Calculated properties

## RuHfZr4 (space group P4/mmm)
PET-MAD-S 1.6 (machine-learned potential) results
elastic stiffness constant C44: 58.19 GPa
ν (Hill average): 0.287
vL (polycrystal): 4.226 km s⁻¹
shear sound speed (polycrystalline): 2.308 km s⁻¹
elastic-constant Debye temperature TD: 276.7 K

## Mg2TaAlB8 (space group P6/mmm)
r²SCAN results
volume-normalised absorption cross-section of a small spherical particle in water over 400–700 nm: 21 μm²/μm³
volume-normalised absorption cross-section of a small spherical particle in water over 700–1350 nm: 7.5 μm²/μm³

## CoIrCaSi2 (space group F222), F222-ordered
r²SCAN results
mass per unit volume: 7.294 g/cm³
average nearest-neighbor distance ⟨dNN⟩: 2.452 Å
unit cell dimension a: 5.624 Å
lattice constant b: 9.950 Å
c-axis length: 16.96 Å

## PuLiRbCl5 (space group C2/c)
r2SCAN+U results
computed minimum direct band gap: 1.96 eV
bandgap calculated with spin–orbit coupling (SOC): 1.85 eV